First-principles data

* La<sub>4</sub>PSbSe<sub>2</sub> (P2/m): r2SCAN+rVV10 states at Fermi level with spin-orbit coupling 0.41 per eV per atom